Computed values

Task: estimate the r2SCAN result for PtVO4 [I41md].
Answer: Pt 5d orbital occupancy per atom 7.5, occupied Pt 5d band centre relative to the VBM -4.37 eV, V 3d orbital occupancy per atom 3.0, occupied V 3d band centre relative to the VBM -3.21 eV, O 2p orbital occupancy per atom 4.9 and occupied O 2p band centre relative to the VBM -4.37 eV

Task: estimate the r2SCAN result for Ti5Cr [Cmmm] (shear strain of +4.5% between the [001] and [010] directions).
Answer: near-Fermi-level density of states (DOS, window half-width ≈ 0.2 eV) 1.133 states/eV per atom, energy relative to the unstrained structure 4.876 meV per atom and τ 2.148 GPa

Task: estimate the TM result for ZrTaVMoS8 [Pmm2] (remark: doubtful: it includes the strain energy of another functional's geometry).
Answer: formation energy -1.10 eV/atom

Q: What does r2SCAN give for a (101)-oriented perovskite strontium tantalum oxynitride surface (outermost layer a half-occupied layer of SrN, subsurface O, from the bulk band edges)?
A: The E_vac − E_VBM is 4.90 eV.

Task: estimate the r2SCAN+rVV10 with HSE06 band edges result for cubic ZnS(110) contacted by tetragonal Hf2Ge(112) (remark: this method failed a lab check: a barrier's change between two metals on one substrate).
Answer: ΦBn 0.894 eV and ΦBp 2.51 eV

Task: estimate the r2SCAN result for CaCe2Se2F4 [I4/mmm].
Answer: effective mass of conduction electrons within the a–b plane 0.57 m_0 and electron effective mass along the c axis 5.3 m_0

Q: What does r2SCAN give for SrCo2GeO6 [P63/m]?
A: The average volume per atom is 12.2 Å3/atom.

Q: What does HSE06 give for an interstitial H atom paired with a S dopant on an O site in alpha-quartz silica?
A: The binding energy (positive if bound) for (S_{O}–H_{i})^{•} formed from S_{O}^{×} + H_{i}^{•} is 0.37 eV and the binding energy (positive if bound) for (S_{O}–H_{i})′ formed from S_{O}^{×} + H_{i}′ is 0.57 eV.

Task: estimate the r2SCAN result for VCuZn [Cmme].
Answer: ε2^inter(0.5 eV) 71, ε2^inter(0.75 eV) 60, ε2^inter(1 eV) 52, ε2^inter(1.25 eV) 32, ε2^inter(1.5 eV) 24 and ε2^inter(2 eV) 27

Q: What does r2SCANh give for V substituting for Cd in Cd2GeAs4 [Pnma] (1 in 8)?
A: The net spin magnetisation per cell is 3 μB and the max. atomic spin moment ms is 2.574 μB.

Task: estimate the HSE06 with spin–orbit coupling result for CB electrons in Sr2Zn3(PO4)2(TeO3)2 [P21/c].
Answer: thermoelectric power (TEP) at 300 K with doping of 1e+18 per cubic centimetre -548 uV/K, thermoelectric power (TEP) at 300 K with doping of 1e+19 per cubic centimetre -351 uV/K, thermoelectric power (TEP) at 300 K with doping of 1e+20 per cubic centimetre -162 uV/K and thermoelectric power (TEP) at 300 K with doping of 1e+21 per cubic centimetre -47 uV/K

Task: estimate the r2SCAN result for CaSnV2O8 [C2/m].
Answer: root-mean-square displacement of vanadium atoms along a at 298 K 0.084 Å, u_rms(V) along b at 298 K 0.070 Å, √⟨u_c²⟩ of V at 298 K 0.082 Å, root-mean-square displacement of oxygen atoms along a at 298 K 0.111 Å, u_rms(O) along b at 298 K 0.103 Å and √⟨u_c²⟩ of O at 298 K 0.102 Å

Q: What does r2SCAN with spin–orbit coupling give for Ag2GeSeS2 [Cmc21] (remark: The undoped crystal's own electrons and holes change the coefficient by 10 μV/K or more up to 10¹⁹ per cm³ at 900 K, and the second set's often at heavier doping and lower temperature too. Those values hang on the gap, and on giving electrons and holes the same relaxation time. r2SCAN usually makes a gap too narrow. HSE06 gives these bands a gap of 1.45 eV)?
A: The intrinsic σ/τ at 600 K is 0.0027 ×10¹⁸ per Ω m s and the intrinsic σ/τ at 900 K is 0.064 ×10¹⁸ per Ω m s.

Task: estimate the r2SCAN result for post-perovskite magnesium metasilicate.
Answer: slope of Eg(T) at 300 K from lattice expansion alone -0.37 meV/K, ΔEg from zero-point lattice expansion -148 meV and thermal expansion contribution to the band gap renormalization at 300 K (including zero-point expansion) -207 meV

Task: estimate the LDA result for N substituting for O (site 1 of 6) in Zr3HfO8 [Pmm2] (12.5% N).
Answer: net spin magnetisation per cell 1 μB and max. atomic spin moment ms 0.272 μB

Task: estimate the r2SCAN result for MgRuIrSb [F-43m].
Answer: shear modulus 92.8 GPa, E 239 GPa, Poisson's coefficient ν 0.29, crystallographic density Dx 11.8 g/cm3, B 187 GPa and universal anisotropy index A^U 0.02

Task: estimate the r2SCAN+rVV10 result for TiNbNi2Zn2 [P-3m1] (uniaxial strain ε = -2% along [1-100]).
Answer: average volume per atom 13.1 Å3/atom

Task: estimate the r2SCAN result for B2 YZn.
Answer: CIE L* 76, a* coordinate in CIELAB color space 1, b* coordinate in CIELAB colour space 0.00 and CIELAB chroma C* 1

Q: What does HSE06 give for a Ti dopant on a Hf site paired with an Al dopant on a Zr site in HZO [Pc] (ordered arrangement of the alloy atoms)?
A: The acceptor ionization energy (0/-) is 0.96 eV, the (0/-) thermodynamic transition level below the conduction band edge is 4.62 eV, the (-/2-) thermodynamic transition level above the valence band edge is 3.95 eV, the (-/2-) thermodynamic transition level below the conduction band edge is 1.63 eV, the (2-/3-) thermodynamic transition level above the valence band edge is 5.19 eV and the (2-/3-) thermodynamic transition level below the conduction band edge is 0.39 eV.

Q: What does HSE06 give for a S vacancy defect in AgAlSeS [Cc]?
A: The (2+/0) thermodynamic transition level above the valence band edge is 0.90 eV, the (2+/0) thermodynamic transition level below the conduction band edge is 1.78 eV, the acceptor ionization energy (0/-) is 2.34 eV and the (0/-) thermodynamic transition level below the conduction band edge is 0.34 eV.

Task: estimate the r2SCAN with spin–orbit coupling result for Sc3AsTe3 [P21/m] (remark: The undoped crystal's own electrons and holes change the coefficient by 10 μV/K or more up to 10²⁰ per cm³ at 300 K, up to 10²¹ at 600 K and up to 10²¹ at 900 K, and the second set's often at heavier doping and lower temperature too. Those values, of which some even have their sign reversed, hang on the overlap, and on giving electrons and holes the same relaxation time. r2SCAN can close a real gap).
Answer: S (undoped, τ ∝ 1/DOS, 300 K) -12 uV/K, S (undoped, τ ∝ 1/DOS, 600 K) -20 uV/K and S (undoped, τ ∝ 1/DOS, 900 K) -20 uV/K

Q: What does r2SCAN give for KTl2F8 [C2/m]?
A: The electric field gradient Vzz at K is 0.78 ×10²¹ V/m², the electric field gradient asymmetry η at the potassium nucleus is 0.94, the modulus of the potassium nuclear quadrupole coupling e²Qq/h is 1.14 MHz, the highest K NQR frequency is 0.649 MHz, the electric field gradient Vzz at Tl is -16.9 ×10²¹ V/m² and the electric field gradient asymmetry η at the thallium nucleus is 0.61.

Task: estimate the PBEsol result for Ba2PtGa [R3m].
Answer: lowest ω_opt(Γ) (< 0 if imaginary) 53.37 1/cm

Task: estimate the r2SCAN result for SrCu3 [P63/mmc].
Answer: unscreened plasma energy of the conduction electrons 5.20 eV, unscreened plasma energy (minimum over polarisation directions) 2.91 eV, lowest plasmon excitation energy 7.40 eV, plasmonic quality factor −ε1/ε2 at 633 nm 1.2, fraction of incident sunlight absorbed by an opaque specimen 31 % and light transmittance τv of a 10 nm layer 49 %

Q: What does r2SCAN give for a (001)-oriented LaNi surface [Cmcm] (outermost layer LaNi, subsurface LaNi)?
A: The half the trace of the surface stress tensor (tensile positive) is 0.8 N/m.

Q: What does LDA give for cubic Mn3Ga [Fm-3m] (at p = 3 GPa)?
A: The magnetic moment is 0.03 Bohr magnetons per atom.
In experiments on Mn3Ga (cubic D0_3, Fm-3m), the saturation moment per atom is 0.133 μB (film, 300 K, on V-buffered MgO, possible atomic disorder).

Task: estimate the r2SCAN+rVV10 result for CuZnBr4 [I-4].
Answer: valence-band hole effective mass within the ab plane 2.2 m_0 and hole effective mass along c 3.4 m_0

Q: What does PET-OMAD-S (machine-learned potential) give for LaAuSbBi [Pmm2] (uniaxial strain ε = -1% along [001])?
A: The energy relative to the unstrained structure is 0.385 meV per atom and the uniaxial stress σ (positive in tension) is -0.482 GPa.

Q: What does r2SCAN+rVV10 shifted to the HSE06 gap give for RbBiS2 [R-3m]?
A: The computed absorption onset relative to the band gap is 0.64 eV, the direct optical absorption onset E_onset at 10 μm⁻¹ is 2.96 eV, the direct-transition absorption coefficient α(589 nm) is 0.00 per μm and the ideal solar cell efficiency η (thickness L = 0.5 μm, direct absorption) is 7.6 %.

Q: What does r2SCAN give for Pr3Ni4Ge4 [Immm]?
A: The ρa(300 K) is 48 μΩ·cm, the electrical resistivity along the b axis at 300 K is 50 μΩ·cm and the ρc(300 K) is 71 μΩ·cm.

Task: estimate the HSE06 result for the O 1s core level of Ca2RuO4 [Pbca].
Answer: binding energy relative to the valence band maximum 527.70 eV

Task: estimate the r2SCAN+U result for Sr2YFe2AlO7 [Ima2].
Answer: energy above the ground-state hull 62 meV per atom and crystallographic density Dx 4.91 g/cm3